DFT results

1. Ni₇Pt₂₅ intermetallic (R3̄m): r2SCAN G 81 GPa, E-modulus 219 GPa
2. chromium titanium vanadium sulfide CrTiVS₄ (Cm): r2SCAN elastic constant C44 65.5 GPa, elastic constant C55 55.9 GPa, elastic constant C66 57.2 GPa, elastic constant C15 -11.2 GPa, elastic constant C25 11.5 GPa, elastic constant C35 13.5 GPa
3. Cu4PdS4 (I-42m): r2SCAN density of states at the Fermi energy 0.65 per eV per atom
4. KAgCu2Br4 (I222): HSE06 theoretical minimum vertical band gap 3.886 eV, directionally averaged hole effective mass (harmonic mean) 1.250 mₑ
5. yttrium zirconium phosphide Y₂Zr₆P₉ (P3̄1m): r2SCAN ΔEf -1.49 eV atom⁻¹
6. Cu₂C₄N₂H₄SI₂ (P1̄): r2SCAN+rVV10 nearest-neighbour N–H distance 1.02 Å, nearest-neighbour C–H distance 1.08 Å, nearest-neighbour C–N distance 1.34 Å, nearest-neighbour C–S distance 1.70 Å, nearest-neighbour Cu–N distance 2.02 Å, nearest-neighbour Cu–S distance 2.26 Å
7. strontium lanthanum silver sulfide SrLaAgS₃ (C2/m): r2SCAN D_calc 4.74 g cm⁻³, decomposition energy (negative if stable) 41 meV/atom, E_coh 4.78 eV atom⁻¹
8. Rb2LiDyBr6 (Fm-3m): r2SCAN+rVV10 electron band mass 1.50 mₑ
9. C₁₂H₂₈N₆NiO₆ (P1̄): r2SCAN+rVV10 convex hull distance ΔE_hull 266 meV/atom, E_coh 4.19 eV atom⁻¹, D_calc 1.67 g cm⁻³
10. strontium indium silicide Sr₄In₃Si (Pmm2): r2SCAN theoretical band gap 0.00 eV
11. Cs3Sr2UTe6 (C2/m): r2SCAN+rVV10 nearest-neighbour U–Te distance 3.02 Å, nearest-neighbour Sr–Te distance 3.32 Å, nearest-neighbour Cs–Te distance 3.75 Å
12. O₇Pb₂Sb₂ (Ima2), electron transport: HSE06+SOC Seebeck coefficient at 900 K and a carrier concentration of 1e+18 cm⁻³ -655 μV K⁻¹, Seebeck coefficient at 900 K and a carrier concentration of 1e+19 cm⁻³ -457 μV K⁻¹, Seebeck coefficient at 900 K and a carrier concentration of 1e+20 cm⁻³ -264 μV K⁻¹, Seebeck coefficient at 900 K and a carrier concentration of 1e+21 cm⁻³ -96 μV K⁻¹